At the r²SCAN+rVV10 level, a Ga(010) contact to 1L-HfSe₂ shows a unrelaxed work of separation of 0.631 J/m², a spacing of 2.565 Å, a work function of the contact of 4.785 eV and a change of vacuum level on adding the sheet of 0.043 eV.